Computed values

When Zn$_8$Ag$_3$Ba$_3$ (Immm) is calculated with r²SCAN, the reflectance (450 nm) is 54 %, the reflectance (550 nm) is 53 %, the reflectance (633 nm) is 58 % and the reflectance (650 nm) is 58 %.
When neutral antisite Si on the P sublattice (Si$_\text{P}$) in La$_6$SiP$_2$S$_3$ (C2/m) (36-atom cell, from the pure elements) is calculated with vdW-DF3-opt2 (remark: doubtful: it includes the strain energy of another functional's geometry), the defect formation energy is 2.11 eV.
We ran r2SCAN+U on bonaccordite (Ni$_2$FeO$_5$B) and found that its Curie Weiss temperature is -152 K. As measured, it has a Curie-Weiss temperature of -832 K.
When In$_3$Ga$_2$B$_2$Bi$_7$ (R3m) is calculated with PET-OMAD-S (machine-learned potential), the lowest optical phonon at the zone centre (negative if imaginary) is 16.08 cm⁻¹.
When Ca2Au2InGa3 (Cm) is calculated with r²SCAN, the elastic constant (C11) is 129 GPa, the elastic constant (C12) is 45.3 GPa, the elastic constant (C13) is 36.0 GPa, the elastic constant (C22) is 135 GPa, the elastic constant (C23) is 58.9 GPa and the elastic constant (C33) is 106 GPa.
We ran RPA@r2SCAN on AlPt$_2$Ta (P4/mmm) and found that its energy of formation is -0.81 eV/atom.
When ScAsTe (Pnma) is calculated with vdW-DF-cx, the energy of formation is -1.06 eV/atom.
We ran HSE06 on AlPO$_2$Se$_2$ (P1) and found that its bulk modulus is 25 GPa.